compound  space group  theory  result
AlCu₄Ca  Cmmm  r2SCAN  width of the hyperbolic frequency range 0.00 eV; average interband ε₂ between 800 and 2500 nm 24
Li2AgSn  F-43m  r2SCAN+SOC  DOS near EF (about ±0.2 eV) 0.260 states/eV per atom; average Fermi velocity 10.13 10⁵ m/s; orientationally averaged unscreened plasma frequency 6.460 eV; directionally averaged resistivity–mean free path product 12.38 10⁻¹⁶ Ω m²